Crystal, Space group, Case, Functional, Remark, Result
MnInF3, P-1, -, r2SCAN+U+rVV10, -, distance between the nearest manganese and fluorine atoms 2.08 Å; distance between the nearest indium and fluorine atoms 2.35 Å
TiPd₂Ag₄, C2/m, -0.5% uniaxial deformation along [010], DFT (PBEsol), -, computed bandgap energy 0.00 eV
IrZn₂, P4/mmm, -, DFT (r2SCAN), -, resistivity–mean free path product along the worst axis 16.1 ×10⁻¹⁶ Ω m²
Am₃NbO₆, P2₁/c, -, DFT (r2SCAN), -, magnetic moment 0.00 μB/atom
Mo₃N₄, Pbcm, -, DFT (r2SCAN), -, magnetic moment 0.00 μB/atom
Ti₄FeCo, Cmmm, -, DFT (r2SCAN), -, volume 14.4 Å3/atom
Mn₃CrO₈, P6₃mc, T = 600 K, r2SCAN+U, -, third-order anharmonic force in classically sampled thermal configurations as a percent of the harmonic force 18; percentage of the inverse lifetime of heat-carrying phonons due to four-phonon collisions 4; tunnelling contribution as a percentage of thermal conductivity 7
ordered Mg₀.₅Cd₀.₅Se, C2/m, -, DFT (PBEsol), -, computed bandgap energy 0.15 eV
Ti₅TaFe₆, Cmmm, -, DFT (r2SCAN), -, elastic constant C11 254 GPa; elastic constant C12 85.2 GPa; elastic constant C13 75.8 GPa; elastic constant C22 254 GPa; elastic constant C23 76.3 GPa; elastic constant C33 269 GPa
ScHfW4, F-43m, -, hybrid DFT (HSE06), doubtful: it includes the strain energy of another functional's geometry, E_f -0.01 eV per atom
LaMg₄Ag₂, Cmmm, -, DFT (r2SCAN), -, hyperbolic bandwidth 0.00 eV; average imaginary part of the interband relative permittivity (800–2500 nm) 34
Zr₆Ir₇Ga₁₆, Fm-3m, -, DFT (r2SCAN), -, DOS at EF with SOC 0.52 per eV per atom
Ta₂O₅, Cm, hole transport, r2SCAN+SOC, -, thermopower S with 1e+18 carriers/cm³ at 900 K 841 μV/K; thermopower S with 1e+19 carriers/cm³ at 900 K 642 μV/K; thermopower S with 1e+20 carriers/cm³ at 900 K 444 μV/K; thermopower S with 1e+21 carriers/cm³ at 900 K 248 μV/K
Mg₃TiNi₂, Fd-3m, -, DFT (r2SCAN), -, bulk modulus B 86 GPa
TmAu₃Al₇, R-3c, -, DFT (r2SCAN), -, σ_abs/V for a small spherical nanoparticle in water at λ = 400–700 nm 9.6 μm²/μm³; σ_abs/V for a small spherical nanoparticle in water at λ = 700–1350 nm 3.4 μm²/μm³
K5BiO, Immm, -, r2SCAN+rVV10, -, distance between the nearest potassium and oxygen atoms 2.48 Å; distance between the nearest potassium and bismuth atoms 3.82 Å
BaAg(SeO₃)₂, C2/c, -, DFT (r2SCAN), -, energy separation to the next valence band of the same spin 0.00 eV
CsRb₂HgF₆, P2₁/c, -, r2SCAN shifted to the HSE06 gap, -, computed absorption onset energy minus bandgap 0.01 eV; threshold energy for direct absorption of 10 per micrometer 2.22 eV; direct absorption coefficient at 589 nm 0.00 per μm; theoretical maximum power conversion efficiency of a 0.5 μm thick solar cell from direct absorption 13.6 %
Na3In3RuO8, R-3m, -, hybrid DFT (HSE06), -, computed minimum direct band gap 2.13 eV
ZnInGaO₄, R3m, "Zn diffusing interstitially, ion charge: 2, path: the easiest", r2SCAN on a learned potential's paths, -, migration energy barrier 0.47 eV
Tl₃Rh₂NpSe₆, C2/m, -, DFT (r2SCAN), -, E_f -0.75 eV per atom
Pb₂CuNpS₅, Cmc2₁, -, DFT (r2SCAN), -, magnetic moment 0.22 μB/atom
ordered Cd₀.₇₅Zn₀.₂₅Te, P-43m, "Te interstitial (Teᵢ), at the chemical potential limit most favorable to the defect", r2SCAN+rVV10 with HSE06 band edges, -, formation energy with the Fermi level at midgap 1.85 eV
(11-20)-oriented Ti₂Cr₂CN₃ surface, R-3m, 7.4 Å thin film, MACE-MPA-0 (machine-learned potential), -, surface formation energy 2.24 J m-2
ordered MgSe₀.₆S₀.₄, I4/m, temperature: 300, "Boltzmann equation in PET-MAD, on a structure that the potential relaxed and DFT didn't", -, "mean lattice thermal conductivity κL at 300 K (BTE, machine learning potential) 3.95 W/m-K; MLIP-BTE lattice thermal conductivity κL in the best-conducting direction at 300 K 4.44 W/m-K; lowest directional lattice thermal conductivity at 300 K from the Boltzmann transport equation with a machine-learning interatomic potential 3.71 W/m-K; ratio of largest to smallest principal lattice thermal conductivity at 300 K from the phonon Boltzmann equation with a machine-learnt potential 1.20; isotopically pure mean κL at 300 K (MLIP, BTE) 3.98 W/m-K; phonon ⟨Γ/ω⟩ at 300 K (MLIP, BTE) 3.47 %"
RbW₂O₄F₅, C2/m, -, HSE06+D3, -, magnetic moment 0.00 μB/atom
Sc2CrPd9, P4/mmm, -, WC, doubtful: it includes the strain energy of another functional's geometry, E_f -0.60 eV per atom
CdInPS, R3m, Li on Cd's site, r2SCAN+rVV10 with HSE06 band edges, further charges may be stable, 300 K emission peak width (FWHM) for capture of a CBM electron by the 0 charge state 0.42 eV
"glassy HfYON (30.8 at.% Hf, 8.7 at.% Y, 32.1 at.% O and 28.4 at.% N)", -, -, r2SCAN+rVV10, a learned potential made the glass, harmonic cV at 100 K 0.119 J g⁻¹ K⁻¹; harmonic cV at 150 K 0.172 J g⁻¹ K⁻¹; harmonic cV at 200 K 0.213 J g⁻¹ K⁻¹; harmonic cV at 250 K 0.244 J g⁻¹ K⁻¹; harmonic cV at 300 K 0.266 J g⁻¹ K⁻¹; harmonic cV at 400 K 0.295 J g⁻¹ K⁻¹
BaMg₅As₄, P-3m1, -, DFT (r2SCAN), -, "e-ph coupling parameter for 0.1 doped holes per atom using the r²SCAN functional 0.30; r2SCAN ωln for hole doping of 0.1 per atom 13.7 meV; superconducting critical temperature Tc at a hole doping of 0.1 per atom (anisotropic theory, r2SCAN) 0.0 K; r2SCAN superconducting transition temperature at a doping of 0.1 holes per atom 0.0 K"
GdBiO₃, R-3, -, r2SCAN shifted to the HSE06 gap, -, "refractive index for 589 nm light polarised normal to the c axis 2.29; n (E ∥ c, λ = 589 nm) 2.25"
CaAlSiH, P3m1, -, hybrid DFT (HSE06), -, computed bandgap energy 0.89 eV